Calculated properties

Ga6AlSn [P4/mmm] was studied in r²SCAN, where its reflectance (450 nm) equals 91 %, its reflectance (550 nm) equals 91 %, its reflectance (633 nm) equals 91 % and its reflectance (650 nm) equals 91 %.
Within r²SCAN, Hf3AgC [Cmcm] is found to have a reflectance (450 nm) of 36 %, a reflectance (550 nm) of 51 %, a reflectance (633 nm) of 55 % and a reflectance (650 nm) of 55 %.
Within r²SCAN, Sc8Ru2Al [Imm2] is found to have a reflectance (450 nm) of 51 %, a reflectance (550 nm) of 52 %, a reflectance (633 nm) of 52 % and a reflectance (650 nm) of 52 %.
Within r²SCAN, trigonal C1 Ge6 Ti10 [P-31m] is found to have a reflectance (450 nm) of 46 %, a reflectance (550 nm) of 48 %, a reflectance (633 nm) of 49 % and a reflectance (650 nm) of 49 %.
Within r²SCAN, Ag15Al4Sn [P4/mmm] is found to have a reflectance (450 nm) of 60 %, a reflectance (550 nm) of 78 %, a reflectance (633 nm) of 81 % and a reflectance (650 nm) of 80 %.
Within r²SCAN, NdRu2P2 [I4/mmm] is found to have a reflectance (450 nm) of 43 %, a reflectance (550 nm) of 43 %, a reflectance (633 nm) of 41 % and a reflectance (650 nm) of 42 %.
monoclinic Ca1 Pd2 Sn2 [C2/m] was studied in r²SCAN, where its reflectance (450 nm) equals 40 %, its reflectance (550 nm) equals 58 %, its reflectance (633 nm) equals 59 % and its reflectance (650 nm) equals 59 %.
tetragonal In1 Mg1 Rh4 Zn2 [P4/mmm] was studied in r²SCAN, where its reflectance (450 nm) equals 52 %, its reflectance (550 nm) equals 51 %, its reflectance (633 nm) equals 50 % and its reflectance (650 nm) equals 51 %.
Within r²SCAN, cubic O6 Pd1 Sr2 Y1 [Fm-3m] is found to have a reflectance (450 nm) of 20 %, a reflectance (550 nm) of 15 %, a reflectance (633 nm) of 12 % and a reflectance (650 nm) of 12 %.
ZrNbCo [Fmmm] was studied in r²SCAN, where its reflectance (450 nm) equals 57 %, its reflectance (550 nm) equals 59 %, its reflectance (633 nm) equals 63 % and its reflectance (650 nm) equals 63 %.
orthorhombic Au4 Ga1 Sr1 [Cmcm] was studied in r²SCAN, where its reflectance (450 nm) equals 67 %, its reflectance (550 nm) equals 74 %, its reflectance (633 nm) equals 74 % and its reflectance (650 nm) equals 74 %.
Zr4AgSi4 [C2/m] was studied in r²SCAN, where its reflectance (450 nm) equals 45 %, its reflectance (550 nm) equals 49 %, its reflectance (633 nm) equals 49 % and its reflectance (650 nm) equals 50 %.
Within r²SCAN, VFe4Sn [F-43m] is found to have a reflectance (450 nm) of 56 %, a reflectance (550 nm) of 56 %, a reflectance (633 nm) of 62 % and a reflectance (650 nm) of 63 %.
rhombohedral Cu1 La2 O6 Zn1 [R-3] was studied in r²SCAN, where its reflectance (450 nm) equals 20 %, its reflectance (550 nm) equals 34 %, its reflectance (633 nm) equals 38 % and its reflectance (650 nm) equals 40 %.
monoclinic Au11 La1 Pd1 [C2/m] was studied in r²SCAN, where its reflectance (450 nm) equals 52 %, its reflectance (550 nm) equals 58 %, its reflectance (633 nm) equals 61 % and its reflectance (650 nm) equals 62 %.
Within r2SCAN+rVV10, orthorhombic Ag1 N1 Te2 [Cmmm] is found to have a reflectance (450 nm) of 44 %, a reflectance (550 nm) of 57 %, a reflectance (633 nm) of 57 % and a reflectance (650 nm) of 57 %.
Within r²SCAN, tetragonal Al2 La2 Mg1 [P4/mbm] is found to have a reflectance (450 nm) of 58 %, a reflectance (550 nm) of 58 %, a reflectance (633 nm) of 56 % and a reflectance (650 nm) of 56 %.
Within r²SCAN, tetragonal Mg4 Ni1 Rh5 [P4/mmm] is found to have a reflectance (450 nm) of 58 %, a reflectance (550 nm) of 60 %, a reflectance (633 nm) of 61 % and a reflectance (650 nm) of 61 %.
Within r²SCAN, monoclinic Sc1 Si2 [C2/m] is found to have a reflectance (450 nm) of 50 %, a reflectance (550 nm) of 52 %, a reflectance (633 nm) of 53 % and a reflectance (650 nm) of 53 %.
Within r²SCAN, tetragonal In1 Mg2 Rh4 Sc1 [P4/mmm] is found to have a reflectance (450 nm) of 48 %, a reflectance (550 nm) of 55 %, a reflectance (633 nm) of 55 % and a reflectance (650 nm) of 55 %.
W2AlSi [P4mm] was studied in r²SCAN, where its reflectance (450 nm) equals 52 %, its reflectance (550 nm) equals 50 %, its reflectance (633 nm) equals 51 % and its reflectance (650 nm) equals 51 %.
tetragonal Cu1 Rh2 V1 [P4/mmm] was studied in r²SCAN, where its reflectance (450 nm) equals 68 %, its reflectance (550 nm) equals 70 %, its reflectance (633 nm) equals 69 % and its reflectance (650 nm) equals 69 %.
Within r2SCAN+rVV10, monoclinic Bi1 In1 S2 [C2/c] is found to have a reflectance (450 nm) of 30 %, a reflectance (550 nm) of 30 %, a reflectance (633 nm) of 36 % and a reflectance (650 nm) of 38 %.
Sc3PtZn3Si2 [P-62m] was studied in r²SCAN, where its reflectance (450 nm) equals 51 %, its reflectance (550 nm) equals 49 %, its reflectance (633 nm) equals 51 % and its reflectance (650 nm) equals 51 %.
LaPd4Cu [Cmmm] was studied in r²SCAN, where its reflectance (450 nm) equals 58 %, its reflectance (550 nm) equals 59 %, its reflectance (633 nm) equals 58 % and its reflectance (650 nm) equals 58 %.
Within r²SCAN, orthorhombic Ca1 Hf2 N4 Sc1 [Imma] is found to have a reflectance (450 nm) of 20 %, a reflectance (550 nm) of 9 %, a reflectance (633 nm) of 2 % and a reflectance (650 nm) of 3 %.
Within r²SCAN, SrB6 [Pm-3m] is found to have a reflectance (450 nm) of 33 %, a reflectance (550 nm) of 32 %, a reflectance (633 nm) of 28 % and a reflectance (650 nm) of 28 %.
Ba2GaSbAs [P21/m] was studied in r2SCAN+rVV10, where its reflectance (450 nm) equals 36 %, its reflectance (550 nm) equals 29 %, its reflectance (633 nm) equals 29 % and its reflectance (650 nm) equals 29 %.
Within r²SCAN, Ba3Pt4Sn4 [Immm] is found to have a reflectance (450 nm) of 35 %, a reflectance (550 nm) of 55 %, a reflectance (633 nm) of 60 % and a reflectance (650 nm) of 61 %.
hexagonal Ag1 In1 La1 [P-62m] was studied in r²SCAN, where its reflectance (450 nm) equals 50 %, its reflectance (550 nm) equals 59 %, its reflectance (633 nm) equals 60 % and its reflectance (650 nm) equals 60 %.
Within r²SCAN, trigonal Ti2C [R-3m] is found to have a reflectance (450 nm) of 39 %, a reflectance (550 nm) of 45 %, a reflectance (633 nm) of 48 % and a reflectance (650 nm) of 49 %.
Within r2SCAN+rVV10, tetragonal C1 Ca1 Cr1 [P4/nmm] is found to have a reflectance (450 nm) of 32 %, a reflectance (550 nm) of 46 %, a reflectance (633 nm) of 40 % and a reflectance (650 nm) of 41 %.